At the r2SCAN+U level, Fe8VO4(PO4)7 in #1 shows a unit cell volume (48 atoms) of 785.3 Å³.

At the r2SCAN level, the scandium rhodium silicide Sc3Rh4Si4 in #71 shows a volume of the unit cell (22 atoms) of 341.7 Å³.

At the r2SCAN level, La3CS2 in #70 shows a cell volume V of 2328 Å³, a number of atoms in the cell of 96 and a volume per atom of 24.25 Å³.

According to PBEsol, V3W3Sb2 in R32 has a cell volume (hexagonal axes) of 370.5 Å³, a number of atoms in the cell of 24 and a volume per atom of 15.44 Å³.

According to r2SCAN, the barium tungsten selenide BaW3Se3 in #176 has a unit cell volume (14 atoms) of 320.3 Å³ and a volume per atom of 22.88 Å³.

At the r2SCAN level, the scandium yttrium nitride ScYN2 in #47 shows a conventional cell volume of 157.1 Å³ and a number of atoms in the cell of 12.

According to r2SCAN, HfTiTc in Cmcm has a cell volume V of 208.4 Å³ and a number of atoms in the cell of 12.

According to r2SCAN, the strontium zinc ruthenium oxide Sr2ZnRuO5 in #36 has a volume of the conventional unit cell of 472.0 Å³ and a number of formula units Z of 4.

At the SCAN+rVV10 level, CdZnSi2Sb4 in #82 shows a unit cell volume of 452.3 Å³ and a number of formula units Z of 2.

According to PBEsol, Hf4CN3 in #221 has a unit cell volume of 92.30 Å³, a number of atoms in the cell of 8 and a volume per atom of 11.54 Å³.

At the r2SCAN level, Mg3Ge2 in P4/mbm shows a unit cell volume (10 atoms) of 197.6 Å³.

At the r2SCAN+D3 level, CaSnSiO5 in #15 shows a volume of the conventional unit cell of 387.8 Å³ and a number of atoms in the cell of 32.

At the PBE+U level, K2NiTe2O6 in #166 shows a cell volume V (hexagonal axes, Z = 3) of 563.0 Å³.

At the PET-OMat-S (machine-learned potential) level, TiTaNb2Ru4 intermetallic in #38 shows a cell volume V of 251.7 Å³ and a number of atoms in the cell of 16.

According to r2SCAN, K3(CO3)F in #167 has a unit-cell volume (hexagonal axes) of 768.5 Å³, a number of formula units Z of 6 and a volume per atom of 16.01 Å³.

According to SevenNet-0 (machine-learned potential), the hafnium zinc aluminum nitride Hf4ZnAlN2 in #187 has a conventional cell volume (Z = 1) of 126.3 Å³ and a volume per atom of 15.79 Å³.